{"formula": "Sr2RuTiO6", "sg": "#87", "xc": "PBE", "conventional cell volume [Å³]": 245.1, "number of formula units Z": 2}